Computed values

Calculations on Cs1 Eu2 Rb1 Sb2 in P4mm with r2SCAN+rVV10 shifted to the HSE06 gap yield a theoretical excess of the optical onset over the energy gap of 0.04 eV, a threshold energy for direct absorption of 10 per micrometer of 1.77 eV, a coefficient of direct absorption for 589 nm light of 8.0 per μm and an ideal solar cell efficiency η (thickness L = 0.5 μm, direct absorption) of 31.0 %.

With r2SCAN+rVV10 shifted to the HSE06 gap, we obtain for Ba3P2 in P-3m1 a theoretical excess of the optical onset over the energy gap of 0.27 eV, a threshold energy for direct absorption of 10 per micrometer of 1.89 eV, a coefficient of direct absorption for 589 nm light of 14 per μm and an ideal solar cell efficiency η (thickness L = 0.5 μm, direct absorption) of 21.0 %.

With r2SCAN shifted to the HSE06 gap, we obtain for Au1 Mg1 O2 in P-1 a theoretical excess of the optical onset over the energy gap of 0.35 eV, a threshold energy for direct absorption of 10 per micrometer of 3.58 eV, a coefficient of direct absorption for 589 nm light of 0.00 per μm and an ideal solar cell efficiency η (thickness L = 0.5 μm, direct absorption) of 12.3 %.

With r2SCAN shifted to the HSE06 gap, we obtain for LaY3S6 in P21/m a theoretical excess of the optical onset over the energy gap of 0.74 eV, a threshold energy for direct absorption of 10 per micrometer of 3.70 eV, a coefficient of direct absorption for 589 nm light of 0.017 per μm and an ideal solar cell efficiency η (thickness L = 0.5 μm, direct absorption) of 7.8 %.

Calculations on Cs2Ce2US6 in C2/m with r2SCAN+rVV10 shifted to the HSE06 gap yield a theoretical excess of the optical onset over the energy gap of 0.00 eV, a threshold energy for direct absorption of 10 per micrometer of 2.68 eV, a coefficient of direct absorption for 589 nm light of 0.00 per μm and an ideal solar cell efficiency η (thickness L = 0.5 μm, direct absorption) of 6.7 %.

Calculations on Na2 Pa1 S6 U1 in P21/c with r2SCAN shifted to the HSE06 gap yield a theoretical excess of the optical onset over the energy gap of 0.31 eV, a threshold energy for direct absorption of 10 per micrometer of 2.61 eV, a coefficient of direct absorption for 589 nm light of 0.00 per μm and an ideal solar cell efficiency η (thickness L = 0.5 μm, direct absorption) of 11.1 %.

Calculations on I1 O1 Tl3 in P63/mmc with r2SCAN+rVV10 shifted to the HSE06 gap yield a theoretical excess of the optical onset over the energy gap of 0.06 eV, a threshold energy for direct absorption of 10 per micrometer of 2.58 eV, a coefficient of direct absorption for 589 nm light of 3.2 per μm and an ideal solar cell efficiency η (thickness L = 0.5 μm, direct absorption) of 24.3 %.

With r2SCAN+rVV10 shifted to the HSE06 gap, we obtain for Ba2 Se2 Sn1 Te2 in P21/m a theoretical excess of the optical onset over the energy gap of 0.30 eV, a threshold energy for direct absorption of 10 per micrometer of 2.50 eV, a coefficient of direct absorption for 589 nm light of 1.3 per μm and an ideal solar cell efficiency η (thickness L = 0.5 μm, direct absorption) of 20.7 %.

Calculations on K5 S5 U1 in C2/m with r2SCAN+rVV10 shifted to the HSE06 gap yield a theoretical excess of the optical onset over the energy gap of 0.41 eV, a threshold energy for direct absorption of 10 per micrometer of 3.17 eV, a coefficient of direct absorption for 589 nm light of 0.00 per μm and an ideal solar cell efficiency η (thickness L = 0.5 μm, direct absorption) of 3.8 %.

Calculations on Be1 Cr1 Te3 Tl1 in P21/m with r2SCAN+rVV10 shifted to the HSE06 gap yield a theoretical excess of the optical onset over the energy gap of 0.34 eV, a threshold energy for direct absorption of 10 per micrometer of 1.53 eV, a coefficient of direct absorption for 589 nm light of 29 per μm and an ideal solar cell efficiency η (thickness L = 0.5 μm, direct absorption) of 20.6 %.

Calculations on Br5 In4 Tl1 in Immm with r2SCAN+rVV10 shifted to the HSE06 gap yield a theoretical excess of the optical onset over the energy gap of 0.03 eV, a threshold energy for direct absorption of 10 per micrometer of 2.77 eV, a coefficient of direct absorption for 589 nm light of 4.5 per μm and an ideal solar cell efficiency η (thickness L = 0.5 μm, direct absorption) of 27.3 %.

With r2SCAN+rVV10 shifted to the HSE06 gap, we obtain for Cs3 Np3 Se8 Zr1 in R-3m a theoretical excess of the optical onset over the energy gap of 0.26 eV, a threshold energy for direct absorption of 10 per micrometer of 1.80 eV, a coefficient of direct absorption for 589 nm light of 14 per μm and an ideal solar cell efficiency η (thickness L = 0.5 μm, direct absorption) of 25.1 %.